{"compound": "ZrTiTe4", "space_group": "P2/m", "method": "r2SCAN+rVV10", "volume of the conventional unit cell (6 atoms) [Å³]": 174.7}
{"compound": "orthorhombic TiMnAgO4", "space_group": "Pnma", "method": "PBE+U", "volume of the conventional unit cell (28 atoms) [Å³]": 348.6}